Calculated properties

When the Mn 2p XPS peak of L10-ordered GaMn (reference: ferromagnetic MnP, in space group 62) is calculated with DFT (r2SCAN), the binding energy relative to the Fermi level is 638.41 eV, the XPS binding energy shift is -0.29 eV, the initial-state term of the binding energy shift ΔEB is -0.71 eV and the core-hole screening contribution to the binding energy shift is 0.43 eV. We ran DFT (r2SCAN) on the Ga 2p XPS peak of L21 GaVRu2 (reference: gallium, in space group 64) and found that its binding energy relative to the Fermi level is 1116.17 eV, its XPS binding energy shift is -0.23 eV, its initial-state term of the binding energy shift ΔEB is -0.50 eV and its core-hole screening contribution to the binding energy shift is 0.26 eV. We ran DFT (r2SCAN) on the O 1s XPS peak of NiBi2O6 (P4_2/mnm, #136) (reference: IrO2, in space group 136) and found that its binding energy relative to the Fermi level is 528.07 eV, its XPS binding energy shift is -1.93 eV, its initial-state term of the binding energy shift ΔEB is -2.23 eV and its core-hole screening contribution to the binding energy shift is 0.31 eV.